{"compound": "Np2 Rb2 S6 U1", "space_group": "C2/m", "method": "r2SCAN+rVV10", "nearest neighbours (U–S) [Å]": 2.70, "nearest neighbours (Np–S) [Å]": 2.79, "nearest neighbours (Rb–S) [Å]": 3.35}
{"compound": "AcMn2PaO8", "space_group": "I-4", "method": "r2SCAN+U", "hole mass (in the ab plane) [m_e]": 2.4, "hole mass (along c) [m_e]": 43}
{"compound": "Mo6 Ti1", "space_group": "R3̄m", "method": "r²SCAN", "elastic constant (C11) [GPa]": 387, "elastic constant (C12) [GPa]": 172, "elastic constant (C13) [GPa]": 191, "elastic constant (C33) [GPa]": 351, "elastic constant (C44) [GPa]": 129, "elastic constant (C14) [GPa]": -27.6}
{"compound": "Ca1 Ru4 Si2", "space_group": "Cmmm", "method": "r²SCAN", "field gradient Vzz (Ca) [×10²¹ V/m²]": -2.42, "field gradient's asymmetry (Ca)": 0.05, "quadrupole coupling size (Ca) [MHz]": 2.39, "highest NQR line (Ca) [MHz]": 0.512, "field gradient Vzz (Si) [×10²¹ V/m²]": -0.36, "field gradient's asymmetry (Si)": 0.57}
{"compound": "Ca2 Ga2 O5", "space_group": "Ima2", "system": "Ga-site Cd (Cd_Ga) (4-fold site), x_Cd = 25%", "method": "WC", "remark": "doubtful: the moment doesn't fit the electron count, so bands are partly filled on this k-mesh", "net spin moment of the cell [μB]": 0.625, "largest spin moment on one atom [μB]": 0.097}
{"compound": "ThMn2Si2", "space_group": "I4/mmm", "method": "r2SCAN+DMFT at 600 K with a fixed double counting", "daylight transmittance of a metal's 10 nm film by DMFT [%]": 26, "paramagnet's gap in DMFT's optics [eV]": 0.0, "weight of the conductivity under 0.5 eV by DMFT, as a share of the bands' [%]": 58, "absorption coefficient at 5000 nm by DMFT [per μm]": 19.6, "reflectance at 5000 nm by DMFT [%]": 77, "solar absorptance of a flat surface by DMFT [%]": 47.5}
{"compound": "Ag2MnF8", "space_group": "P-3m1", "method": "r2SCAN with spin–orbit coupling", "orbital moments (spins along c, Ag) [μB]": 0.008, "orbital moments (spins along c, Mn) [μB]": -0.026, "orbital moments (spins along a, Ag) [μB]": 0.109, "orbital moments (spins along a, Mn) [μB]": -0.016}
{"compound": "Ni3 Si4 Y2 Zn1", "space_group": "P4̄m2", "method": "r²SCAN", "interband ε2 (0.5 eV)": 56, "interband ε2 (0.75 eV)": 28, "interband ε2 (1 eV)": 23, "interband ε2 (1.25 eV)": 19, "interband ε2 (1.5 eV)": 13, "interband ε2 (2 eV)": 13}
{"compound": "As1 Ni1 Ti2", "space_group": "P2₁/m", "method": "PBEsol+DMFT", "largest lasting moment of a d shell in the paramagnet [μB]": 0.189, "largest instantaneous moment of a d shell [μB]": 1.650, "mass enhancement of the quasiparticles": 1.238}
{"compound": "Ga1 Mg4 Sr1", "space_group": "Cmcm", "method": "r²SCAN", "plasma frequency [eV]": 3.93, "rms Fermi velocity [×10⁵ m/s]": 5.41, "resistivity times mean free path [×10⁻¹⁶ Ω m²]": 19.1, "lowest plasma frequency [eV]": 3.35, "highest plasma frequency [eV]": 4.63, "resistivity times mean free path along best axis [×10⁻¹⁶ Ω m²]": 15.6}
{"compound": "Ca2NiP", "space_group": "Amm2", "method": "r²SCAN", "magnetisation [T]": 0.037, "spin polarisation at Fermi level [%]": 9}
{"compound": "Mn3 O8 Zn3", "space_group": "C2/m", "system": "(001) face, top layer Zn, then O, from the bulk band edges", "method": "r²SCAN", "surface ionization energy [eV]": 5.26}
{"compound": "Bi1 C1 Ca1 Y2", "space_group": "P4/mmm", "method": "r²SCAN", "bulk modulus [GPa]": 69}
{"compound": "ordered W₀.₅Mo₀.₅Se₂", "space_group": "P3̄m1", "method": "r2SCAN+rVV10", "remark": "without LO-TO splitting", "top optical phonon [cm-1]": 355}
{"compound": "Cu2 Ni3 Pd4", "space_group": "C2/m", "method": "r²SCAN", "plasma frequency [eV]": 5.30, "rms Fermi velocity [×10⁵ m/s]": 4.31, "resistivity times mean free path [×10⁻¹⁶ Ω m²]": 10.0, "lowest plasma frequency [eV]": 4.62, "highest plasma frequency [eV]": 6.06, "resistivity times mean free path along best axis [×10⁻¹⁶ Ω m²]": 7.07}
{"compound": "La2 O7 Zr2", "space_group": "C2/m", "system": "Zr self-interstitial (Zrᵢ)", "method": "r2SCAN with HSE06 band edges", "remark": "further charges may be stable", "unpaired electrons (charge +4)": 0.00, "unpaired electrons (charge +3)": 1, "unpaired electrons (charge +2)": 0.00, "unpaired electrons (charge +1)": 1, "unpaired electrons (charge 0)": 0.00, "unpaired electrons (charge -1)": 1}
{"compound": "B2 Co2 Ta1", "space_group": "Fmmm", "method": "PBEsol+DMFT", "largest lasting moment of a d shell in the paramagnet [μB]": 0.081, "largest instantaneous moment of a d shell [μB]": 1.421, "mass enhancement of the quasiparticles": 1.213}
{"compound": "V2AlC MAX phase", "space_group": "P63/mmc", "method": "r²SCAN", "resistivity times mean free path along worst axis [×10⁻¹⁶ Ω m²]": 33.0}
{"compound": "P-43m Cu3VS4(110) on I-42d CuGaSe2(110)", "method": "r2SCAN+rVV10", "work of separation [J/m²]": 0.724, "shortest distance across [Å]": 2.30, "interface dipole [eV]": -0.339}
{"compound": "Cu4 Mg1 Zn8", "space_group": "I4/m", "method": "r²SCAN", "nearest neighbours (Cu–Zn) [Å]": 2.51, "nearest neighbours (Mg–Cu) [Å]": 2.75}
{"compound": "PtAg3Ga4", "space_group": "R3", "method": "LDA", "calculated band gap [eV]": 0.00}
{"compound": "Sr2CuGaO3S", "space_group": "P4/nmm", "method": "r²SCAN", "strongest Raman line [cm-1]": 287, "strongest Raman line percent of area": 34, "strongest Raman line efficiency [×10⁻⁹ per cm per sr]": 350, "total Raman efficiency [×10⁻⁹ per cm per sr]": 1000, "mean electronic permittivity": 4.88}
{"compound": "monoclinic Al₂Ge₂O₇(111̄) with a hexagonal SrPd₅(0001) overlayer", "method": "r2SCAN+rVV10 with HSE06 band edges", "remark": "this method failed a lab check: a barrier's change between two metals on one substrate", "electron barrier [eV]": 1.49, "hole barrier [eV]": 4.17}
{"compound": "α-ZnP₂", "system": "temp. 300 K", "method": "r²SCAN", "cubic forces at classical thermal displacements percent of harmonic": 16, "four phonon percent of heat carrying phonons scattering": 6, "tunnelling percent of conductivity": 1}
{"compound": "La2CuZnO6", "space_group": "R-3", "method": "r²SCAN", "electrons per atom (filled shells, La 5d)": 1.1, "band centre from the Fermi level (filled shells, La 5d) [eV]": -3.12, "electrons per atom (filled shells, La 4f)": 0.2, "band centre from the Fermi level (filled shells, La 4f) [eV]": -2.30, "electrons per atom (filled shells, Cu 3d)": 8.9, "band centre from the Fermi level (filled shells, Cu 3d) [eV]": -4.19}
{"compound": "Ga1 Ni2 Y2", "space_group": "Immm", "method": "r²SCAN", "electron phonon coupling lambda": 0.39, "three lowest branches share of lambda [%]": 30, "superconducting temperature [K]": 0.21, "superconducting temperature anisotropic [K]": 0.23, "superconducting temperature by McMillan's formula [K]": 0.24, "superconducting temperature by Allen and Dynes formula [K]": 0.24}
{"compound": "BaMgF4", "space_group": "Cmc21", "system": "O on F's site, site 4a at 0 0.48 0.35", "method": "r2SCAN with HSE06 band edges", "unpaired electrons (charge +2)": 1, "unpaired electrons (charge +1)": 0.00, "unpaired electrons (charge 0)": 1, "unpaired electrons (charge -1)": 0.00}
{"compound": "La2 Pt3 Si4 Sn1", "space_group": "P4̄m2", "method": "r²SCAN", "field gradient Vzz (La) [×10²¹ V/m²]": -4.68, "field gradient's asymmetry (La)": 0.98, "quadrupole coupling size (La) [MHz]": 23.3, "highest NQR line (La) [MHz]": 4.48, "field gradient Vzz (Sn) [×10²¹ V/m²]": -18.9, "field gradient's asymmetry (Sn)": 0.00}
{"compound": "LaMg2PtIn", "space_group": "I4mm", "method": "r²SCAN", "colour CIELAB (L*)": 81, "colour CIELAB (a*)": 0.00, "colour CIELAB (b*)": 7, "colour CIELAB (C*)": 7}
{"compound": "Ca1 Cs2 O6 Se2", "space_group": "R3̄m", "method": "r²SCAN", "energy of formation [eV/atom]": -1.81}
{"compound": "Ba1 Bi2 Pt1", "space_group": "Cmcm", "method": "r2SCAN+rVV10", "states at the Fermi level [per eV per atom]": 0.35}
{"compound": "Pd2P", "space_group": "Fm-3m", "method": "r2SCAN+D3(BJ)-ATM", "energy of formation [eV/atom]": -0.45}